We ran r²SCAN's bands fitted to HSE06's (with spin-orbit coupling) on rhombohedral ordered Cd$_{0.8}$Zn$_{0.2}$Te (R3m) and found that its band gap of the bands used, in HSE06 with spin-orbit coupling, negative for an overlap is 1.29 eV.

When C2H3O7PU (P21/c) is calculated with HSE06 hybrid DFT, the theoretical band gap is 4.27 eV.

We ran r²SCAN+rVV10 on monoclinic C$_{17}$H$_{16}$ClNO (P2$_1$) and found that its mean Bader basin volume (C) is 10.4 Å³, its mean Bader basin volume (H) is 6.4 Å³, its mean Bader basin volume (O) is 17.5 Å³, its mean Bader basin volume (N) is 13.1 Å³ and its mean Bader basin volume (Cl) is 30.8 Å³.

When CB electrons in orthorhombic perovskite bismuth indate (Pna2$_1$) is calculated with r²SCAN + SOC, the Seebeck coefficient at 300 K (doping 1e+18 per cm³) is -663 μV/K, the Seebeck coefficient at 300 K (doping 1e+19 per cm³) is -465 μV/K, the Seebeck coefficient at 300 K (doping 1e+20 per cm³) is -273 μV/K and the Seebeck coefficient at 300 K (doping 1e+21 per cm³) is -106 μV/K.

When orthorhombic Li$_3$CuS$_2$ (Ibam) is calculated with rev-vdW-DF2, the density is 2.57 g/cm³ and the energy above competing phases is 2 meV/atom.

We ran r²SCAN with HSE06 band edges on the Ga$_2$AsP(001)/Rh$_2$Si interface (remark: this method failed a lab check: a barrier's change between two contacts on one III–V crystal; this method failed a lab check: a barrier's change between two nitrides or other such compounds on Si or Ge) and found that its electron barrier is 1.09 eV and its hole barrier is 0.72 eV.

When a $\mathrm{Hg_{Al}}$ center in delta-lithium aluminate (substitution level 1/10) is calculated with r2SCAN meta-GGA, the substitution energy is 10.74 eV.

We ran r²SCAN+rVV10 on cubic cesium zirconium chloride (Fm-3m) (at a temperature of 300 K) and found that its median free path (heat carriers) is 10 nm, its median speed (heat carriers) is 1.5 km/s and its median lifetime (heat carriers) is 5.5 ps.

We ran r2SCAN meta-GGA on a configurationally random alloy of Y$_{0.25}$Zr$_{0.75}$IrSi (Pnma) and found that its mixing energy is 18.8 meV/atom, its interaction parameter is 0.301 eV per shared site, its net spin moment is 0.00 μB/atom, its density is 10.45 g/cm³ and its volume above Vegard's law is -0.1 %.

When o-zirconium(IV) nitride is calculated with r²SCAN + SOC, the undoped conductivity over relaxation time (900 K) is 0.0015 ×10¹⁸ per Ω m s.

When CB electrons in monoclinic Ba$_2$Cu$_2$HfSe$_5$ (C2/m) is calculated with HSE06 + SOC, the Seebeck coefficient at 900 K (doping 1e+19 per cm³) is -393 μV/K, the Seebeck coefficient at 900 K (doping 1e+20 per cm³) is -216 μV/K and the Seebeck coefficient at 900 K (doping 1e+21 per cm³) is -53 μV/K.

We ran r2SCAN meta-GGA on hexagonal SrMg$_5$ (P6/mmm) and found that its bulk modulus is 31 GPa.

We ran r²SCAN+rVV10 and r²SCAN on Bi2TeS2 (R3m) and found that its electron Frohlich coupling is 0.612, its electron polaron binding is 15 meV, its electron polaron mass is 0.29 m_e and its mean longitudinal polar phonon is 24 meV.

We ran r2SCAN meta-GGA on orthorhombic Fe$_5$RuIr$_6$ (Immm) and found that its nearest neighbours (Fe–Ir) is 2.60 Å and its nearest neighbours (Ru–Ir) is 2.66 Å.

When triclinic TaNb$_3$Mo (P-1) is calculated with r2SCAN meta-GGA, the states at the Fermi level is 1.11 per eV per atom.

We ran r²SCAN+rVV10 on (NH4)2PaF7 (P21/c) and found that its energy above hull is 0.0 meV/atom, its cohesive energy is 4.35 eV/atom, its density is 4.11 g/cm³ and its formation energy with spin-orbit coupling is -2.061 eV/atom.

When Sr$_3$Sn$_2$O$_7$(100) [Cmcm] with an Al(110) [Fm-3m] overlayer, lattice match 2 is calculated with r²SCAN+rVV10 (remark: this method failed a lab check: work of separation), the work of separation is 1.06 J/m².

When Lu$_2$O$_3$(110) [Ia-3] contacted by VN(100) [Fm-3m] is calculated with r²SCAN+rVV10 with HSE06 band edges (remark: this method failed a lab check: a barrier's change between two metals on one substrate), the electron barrier is 2.19 eV and the hole barrier is 3.53 eV.

When Ac4O2S3F2 (P-3m1) is calculated with HSE06 hybrid DFT, the theoretical least direct gap is 3.94 eV, the theoretical band gap with spin-orbit coupling is 3.79 eV and the theoretical least direct gap with spin-orbit coupling is 3.83 eV.

When tetragonal ordered Sr$_{0.2}$Ca$_{0.8}$Te (I4/mmm) is calculated with r²SCAN+rVV10, the mean Bader basin volume (Sr) is 19.4 Å³, the mean Bader basin volume (Ca) is 15.0 Å³ and the mean Bader basin volume (Te) is 50.2 Å³.

When monoclinic SrVO$_2$ (C2/m) is calculated with DFT (PBEsol), the volume is 12.2 Å³ per atom.

We ran r2SCAN meta-GGA on monoclinic Ba$_2$Pd$_6$GaGe (C2/m) and found that its electrons per atom (filled shells, Ba 5p) is 6.0, its band centre from the Fermi level (filled shells, Ba 5p) is -13.55 eV, its electrons per atom (filled shells, Pd 4d) is 9.4, its band centre from the Fermi level (filled shells, Pd 4d) is -2.87 eV, its electrons per atom (filled shells, Ga 4s) is 1.3 and its band centre from the Fermi level (filled shells, Ga 4s) is -6.85 eV.

We ran r2SCAN meta-GGA on finnemanite (Pb$_5$As$_3$O$_9$Cl) and found that its hole mass (in the ab plane) is 17 m_e and its hole mass (along c) is 1.8 m_e.

We ran DFT (PBEsol) on a neutral $\mathrm{Vac_{Te}}$ center in monoclinic Cd$_2$HgSe$_2$Te (Cm) (36-site supercell, all Δμ = 0 relative to the elemental phases) and found that its defect formation energy is 1.82 eV.

We ran r2SCAN meta-GGA on triclinic KAg$_7$Cd$_4$Ge$_4$S$_{16}$ (P1) and found that its volume is 23.5 Å³ per atom.

We ran r2SCAN meta-GGA on Tl2BaNp3O12 (R-3m) and found that its net moment is 0.06 μB per atom.

We ran HSE06 + SOC on the Ga$_{0.6875}$Al$_{0.3125}$N–Ga$_{0.25}$Al$_{0.75}$N heterointerface, (0001) orientation, at the in-plane lattice constant of GaN (remark: this method failed a lab check: barrier for holes) and found that its hole barrier from the first layer into the second is 0.192 eV.

We ran HSE06 hybrid DFT on a $\mathrm{Cu_{i}}$ center in tetragonal zirconia (P4$_2$/nmc) (remark: further charges may be stable) and found that its zero phonon line (electron capture at charge +2) is 3.43 eV, its relaxation energy (electron capture at charge +2) is 1.55 eV, its mean phonon energy (electron capture at charge +2) is 58 meV, its lower bound on the Huang Rhys factor (electron capture at charge +2) is 26.6, its classical barrier to nonradiative capture (electron capture at charge +2) is 0.57 eV and its emission peak if radiative (electron capture at charge +2) is 1.88 eV.

We ran r2SCAN meta-GGA on tetragonal Ba$_5$Y (P4/mmm) and found that its mean Bader basin volume (Ba) is 58.7 Å³ and its mean Bader basin volume (Y) is 64.2 Å³.

We ran r2SCAN meta-GGA on orthorhombic NiCu (Pmma) and found that its energy of formation is 0.08 eV per atom.

When monoclinic Ga$_3$SiCN$_3$ (Pm) is calculated with r2SCAN meta-GGA, the shear modulus is 133 GPa and the Young's modulus is 328 GPa.

When orthorhombic bromine monochloride (Cmcm) is calculated with HSE06 hybrid DFT, the theoretical least direct gap is 3.08 eV and the theoretical band gap with spin-orbit coupling is 2.95 eV.